- eta-AuSn4 [Ccce]: DFT-r2SCAN vibrational free energy (50 K) 13 meV/atom, vibrational free energy (100 K) 4 meV/atom, vibrational free energy (200 K) -31 meV/atom, vibrational free energy (298 K) -78 meV/atom, vibrational free energy (600 K) -267 meV/atom, vibrational free energy (1000 K) -577 meV/atom
- tetragonal BaY2PtO5 [No. 127]: DFT-r2SCAN vibrational free energy (50 K) 53 meV/atom, vibrational free energy (100 K) 50 meV/atom, vibrational free energy (200 K) 37 meV/atom, vibrational free energy (298 K) 16 meV/atom, vibrational free energy (600 K) -89 meV/atom, vibrational free energy (1000 K) -285 meV/atom
- tetragonal NiRhP [No. 129]: DFT-r2SCAN vibrational free energy (50 K) 43 meV/atom, vibrational free energy (100 K) 41 meV/atom, vibrational free energy (200 K) 28 meV/atom, vibrational free energy (298 K) 5 meV/atom, vibrational free energy (600 K) -106 meV/atom, vibrational free energy (1000 K) -311 meV/atom
- garnet-type calcium scandium germanate: DFT-r2SCAN vibrational free energy (50 K) 71 meV/atom, vibrational free energy (100 K) 70 meV/atom, vibrational free energy (200 K) 62 meV/atom, vibrational free energy (298 K) 48 meV/atom, vibrational free energy (600 K) -32 meV/atom, vibrational free energy (1000 K) -193 meV/atom
- monoclinic SrHfF6 [No. 14]: DFT-r2SCAN vibrational free energy (50 K) 47 meV/atom, vibrational free energy (100 K) 43 meV/atom, vibrational free energy (200 K) 28 meV/atom, vibrational free energy (298 K) 3 meV/atom, vibrational free energy (600 K) -113 meV/atom, vibrational free energy (1000 K) -324 meV/atom
- tetragonal Nb2FeNiSn2 [No. 122]: DFT-r2SCAN vibrational free energy (50 K) 36 meV/atom, vibrational free energy (100 K) 33 meV/atom, vibrational free energy (200 K) 18 meV/atom, vibrational free energy (298 K) -8 meV/atom, vibrational free energy (600 K) -128 meV/atom, vibrational free energy (1000 K) -348 meV/atom
- monoclinic MgMnP2O7 [No. 5]: r2SCAN+U vibrational free energy (50 K) 92 meV/atom, vibrational free energy (100 K) 91 meV/atom, vibrational free energy (200 K) 84 meV/atom, vibrational free energy (298 K) 70 meV/atom, vibrational free energy (1000 K) -149 meV/atom
- rhombohedral CaMg2TeO6 [No. 146]: DFT-r2SCAN vibrational free energy (50 K) 72 meV/atom, vibrational free energy (100 K) 71 meV/atom, vibrational free energy (200 K) 65 meV/atom, vibrational free energy (298 K) 51 meV/atom, vibrational free energy (600 K) -25 meV/atom, vibrational free energy (1000 K) -181 meV/atom
- LaSnSbO6 [P312]: DFT-r2SCAN vibrational free energy (50 K) 66 meV/atom, vibrational free energy (100 K) 65 meV/atom, vibrational free energy (200 K) 55 meV/atom, vibrational free energy (298 K) 38 meV/atom, vibrational free energy (600 K) -50 meV/atom, vibrational free energy (1000 K) -221 meV/atom
- monoclinic CaFe2Si4O12 [No. 5]: r2SCAN+U vibrational free energy (50 K) 90 meV/atom, vibrational free energy (100 K) 90 meV/atom, vibrational free energy (200 K) 84 meV/atom, vibrational free energy (298 K) 72 meV/atom, vibrational free energy (600 K) 4 meV/atom, vibrational free energy (1000 K) -138 meV/atom
- monoclinic CsAgTeS3 [No. 14]: r2SCAN+rVV10 vibrational free energy (50 K) 26 meV/atom, vibrational free energy (100 K) 19 meV/atom, vibrational free energy (200 K) -8 meV/atom, vibrational free energy (298 K) -45 meV/atom, vibrational free energy (600 K) -203 meV/atom, vibrational free energy (1000 K) -472 meV/atom
- tetragonal Y2Cr2O7 [No. 88]: r2SCAN+U vibrational free energy (50 K) 66 meV/atom, vibrational free energy (100 K) 65 meV/atom, vibrational free energy (200 K) 56 meV/atom, vibrational free energy (298 K) 40 meV/atom, vibrational free energy (600 K) -45 meV/atom, vibrational free energy (1000 K) -213 meV/atom
- monoclinic KNb(PO4)2 [No. 15]: DFT-r2SCAN vibrational free energy (50 K) 87 meV/atom, vibrational free energy (100 K) 86 meV/atom, vibrational free energy (200 K) 76 meV/atom, vibrational free energy (298 K) 61 meV/atom, vibrational free energy (600 K) -19 meV/atom, vibrational free energy (1000 K) -176 meV/atom
- NbSe2Cl2 [P-1]: r2SCAN+rVV10 vibrational free energy (50 K) 35 meV/atom, vibrational free energy (100 K) 31 meV/atom, vibrational free energy (200 K) 14 meV/atom, vibrational free energy (298 K) -14 meV/atom, vibrational free energy (600 K) -141 meV/atom, vibrational free energy (1000 K) -369 meV/atom
- gamma-Y2Si2O7 [P21/c]: DFT-r2SCAN vibrational free energy (50 K) 84 meV/atom, vibrational free energy (100 K) 83 meV/atom, vibrational free energy (200 K) 75 meV/atom, vibrational free energy (298 K) 61 meV/atom, vibrational free energy (600 K) -14 meV/atom, vibrational free energy (1000 K) -167 meV/atom
- tetragonal Ba2CrMoO6 [No. 139]: r2SCAN+U vibrational free energy (50 K) 59 meV/atom, vibrational free energy (100 K) 58 meV/atom, vibrational free energy (200 K) 48 meV/atom, vibrational free energy (298 K) 31 meV/atom, vibrational free energy (600 K) -61 meV/atom, vibrational free energy (1000 K) -239 meV/atom